First-principles data

DFT (r2SCAN) run on AlHf3O (#63) finished: reflectance (450 nm) = 46 %, reflectance (550 nm) = 49 %, reflectance (633 nm) = 47 %, reflectance (650 nm) = 48 %
r²SCAN with HSE06 band edges run on BeZn3O4 (#31), Li atom occupying a Be lattice site (Li(Be)), in the growth that favours it most (remark: further charges may be stable) finished: formation energy with Fermi level at valence band top (charge +1) = 2.34 eV, formation energy with Fermi level at valence band top (charge 0) = 1.74 eV, formation energy with Fermi level at valence band top (charge -1) = 2.54 eV
DFT (r2SCAN) run on Sn2BeMgP4 (#82), Sn-119 Moessbauer spectrometry finished: mean isomer shift against CaSnO3 or SnO2 = 1.61 mm/s
DFT (r2SCAN) run on Ca4AgBi (C2/c) finished: formation energy = -0.5 eV per atom